DFT results

Compound, Space group, Method, Surface energy for the energetically favored orientation and termination [J/m2], "Φ (lowest-energy face, lowest-energy termination) [eV]"
Ga2Zn2La, I4/mmm, r2SCAN meta-GGA, 1.10, 3.95